Simulation summary

GaIn₄P₄As (space group I4̄m2, tetragonal) | r2SCAN+D3(BJ)-ATM | directional harmonic mean hole mass ⟨1/m_h*⟩⁻¹ 0.162 m₀
C₈H₆BrN₃O₂ (space group P1̄, triclinic), biaxial ε_∥ = -1.2%, (001) plane | rVV10 | directional harmonic mean hole mass ⟨1/m_h*⟩⁻¹ 2.500 m₀ | strain energy 0.377 meV atom⁻¹ | mean in-plane stress σ_∥ (positive = tensile) -0.516 GPa